Computed values

At the r2SCAN level, CsOs2B2 [I4/mmm] shows a unit cell volume of 209.5 Å³ and a number of formula units Z of 2.
At the r2SCAN level, Ru3CoSc4 [#139] shows a unit cell volume of 258.7 Å³, a number of atoms in the cell of 16 and a volume per atom of 16.17 Å³.
According to PBE, MoCrO6 [#99] has a unit cell volume (8 atoms) of 120.9 Å³ and a volume per atom of 15.11 Å³.
At the r2SCAN level, Co2YGe2 [#129] shows a unit cell volume (10 atoms) of 154.6 Å³.
At the r2SCAN+U level, Y7Cu16NiO32 [P1] shows a unit cell volume (Z = 1) of 602.0 Å³.
According to PBE, WSr2O5 [#62] has a unit cell volume of 453.7 Å³ and a number of formula units Z of 4.
At the r2SCAN+SOC level, Ga2ScLa [#123] shows a unit cell volume of 89.76 Å³ and a number of atoms in the cell of 4.
At the HSE06 level, Ru3Ge [#221] shows a unit cell volume of 56.40 Å³, a number of atoms in the cell of 4 and a volume per atom of 14.10 Å³.
According to r2SCAN, Zn3AgY3 [#12] has a unit cell volume (Z = 4) of 631.7 Å³.
At the PBEsol level, SnMg4Sr4Sb3 [#6] shows a unit cell volume (Z = 1) of 346.6 Å³.
According to PBEsol, GaInNb [#63] has a unit cell volume of 215.8 Å³ and a number of atoms in the cell of 12.
At the r2SCAN level, Pd6Si2P [P-62m] shows a unit cell volume (9 atoms) of 127.1 Å³ and a volume per atom of 14.12 Å³.
At the LDA level, TiNi7 [P-6m2] shows a unit cell volume (8 atoms) of 83.91 Å³.
At the r2SCAN level, Al5GaIr6 [#65] shows a unit cell volume of 323.5 Å³ and a number of atoms in the cell of 24.
According to r2SCAN, rock-salt titanium(IV) carbide has a unit cell volume (8 atoms) of 81.27 Å³.
According to r2SCAN+rVV10, HfIn2I6 [#148] has a unit cell volume (hexagonal axes, Z = 3) of 1074 Å³.
At the MACE-MPA-0 (machine-learned potential) level, In2LiPtTi2 [#187] shows a unit cell volume of 104.8 Å³ and a number of atoms in the cell of 6.
At the LDA level, InAl2 [#59] shows a unit cell volume (Z = 2) of 115.4 Å³.
According to r2SCAN, MgHg2Te3 [#164] has a unit cell volume of 167.5 Å³ and a number of atoms in the cell of 6.
According to SevenNet-0+D3(BJ) (machine-learned potential), ZnBa3N2O [#123] has a unit cell volume (7 atoms) of 154.4 Å³.
At the r2SCAN level, Ga3V2Ti2 [#65] shows a unit cell volume (Z = 2) of 205.5 Å³.
According to r2SCAN, Sn2RhMg3 [#71] has a unit cell volume (12 atoms) of 247.7 Å³.
At the PBEsol level, Ag2BaS2 [#141] shows a unit cell volume (20 atoms) of 511.1 Å³ and a volume per atom of 25.56 Å³.
At the r2SCAN+D3(BJ) level, Zn4Se3 [#166] shows a unit cell volume (hexagonal axes) of 397.4 Å³ and a number of formula units Z of 3.